Simulation summary

Task: estimate the SCAN result for Pt2In3 (space group P-3m1, #164) (uniaxially strained by -3% along [11-20]).
Answer: mean density of states in a window of roughly ±0.2 eV centred on EF 0.203 states/eV per atom